At the r²SCAN level, Sr4PdAu3Zn4 intermetallic (Pm) shows a unit-cell volume (Z = 1) of 279.1 Å³ and a volume per atom of 23.26 Å³. According to GGA-PBE, Pt2CuAl6 intermetallic (I4/mmm) has a unit-cell volume of 307.5 Å³ and a number of atoms in the cell of 18. At the vdW-DF3-opt2 level, PdIn intermetallic (R-3m) shows a unit-cell volume (hexagonal axes) of 109.2 Å³ and a number of atoms in the cell of 6. At the r2SCAN+rVV10 level, the rubidium protactinium chloride Rb2PaCl6 (P-3m1) shows a unit-cell volume (Z = 1) of 270.9 Å³.